Formula, Symmetry, Case, Theory, Result
NbPt, Pmma, +0.8% uniaxial strain along [001], SG4, lowest zone-centre optic mode frequency (negative when imaginary) 94.25 1/cm
ZrGeO4, I41/a, -, r²SCAN, "lowest zone-centre optic mode frequency (negative when imaginary) 169.3 1/cm; orientation-averaged phonon thermal conductivity at 300 K 13.30 W/(m K); κ_L (⊥ c, 300 K) 15.23 W/(m K); κ_L,c(300 K) 9.435 W/(m K); orientation-averaged phonon thermal conductivity at 300 K for isotopically pure material 13.60 W/(m K)"
rhombohedral Ga2In3P3Sb2, "R3m, No. 160", -, MACE-MPA-0 (machine-learned potential), lowest zone-centre optic mode frequency (negative when imaginary) 22.49 1/cm
Sb2S3, P21/c, +1.6% biaxial strain in the (010) plane, rVV10, lowest zone-centre optic mode frequency (negative when imaginary) 26.52 1/cm
trigonal Cd2CaP2, "P-3m1, No. 164", -, PBEsol, lowest zone-centre optic mode frequency (negative when imaginary) 76.38 1/cm
cubic GaNaCs2F6, "Fm-3m, No. 225", -, PBEsol, lowest zone-centre optic mode frequency (negative when imaginary) 78.31 1/cm; ⟨ε_∞⟩ 2.393; n_∞ (orientational average) 1.547; birefringence (n_e − n_o) 0.000
orthorhombic In3P2As, "Pmn21, No. 31", -, GFN1-xTB (tight binding), lowest zone-centre optic mode frequency (negative when imaginary) 22.89 1/cm
monoclinic AlAu2, "C2/m, No. 12", -, PBEsol, lowest zone-centre optic mode frequency (negative when imaginary) 56.50 1/cm
CsKCd2SPo2, Cm, "+3.6% biaxial strain in the (001) plane, other dimensions held", HSE06, lowest zone-centre optic mode frequency (negative when imaginary) 35.65 1/cm
cubic CuMoZrHf, "F-43m, No. 216", -, PET-OMat-S (machine-learned potential), lowest zone-centre optic mode frequency (negative when imaginary) 147.9 1/cm
tetragonal Al4Zn3La2In, "P-4m2, No. 115", -, PBEsol, lowest zone-centre optic mode frequency (negative when imaginary) 71.99 1/cm; 300 K lattice-scattering resistivity in the basal plane 15.13 μΩ-cm; c-axis electron-phonon resistivity at 300 K 35.60 μΩ-cm; λ 0.230; electronic MFP λ_e (T = 300 K) 14.59 nm
orthorhombic InAuPt, "Imma, No. 74", -, HSE06, lowest zone-centre optic mode frequency (negative when imaginary) 38.43 1/cm
tetragonal TaScCa2O6, "I4/m, No. 87", -, AM05, lowest zone-centre optic mode frequency (negative when imaginary) -138.9 1/cm
cubic Pd3Si, "Pm-3m, No. 221", -, MACE-MPA-0 (machine-learned potential), lowest zone-centre optic mode frequency (negative when imaginary) -60.24 1/cm
trigonal PbCoRuO6, "P312, No. 149", P = 2 GPa, r²SCAN, lowest zone-centre optic mode frequency (negative when imaginary) 92.42 1/cm
tetragonal AlGaSrSe4, "P4/nbm, No. 125", -, r²SCAN, lowest zone-centre optic mode frequency (negative when imaginary) 50.43 1/cm; ⟨ε_∞⟩ 5.375; n_∞ (orientational average) 2.318; birefringence (n_e − n_o) 0.245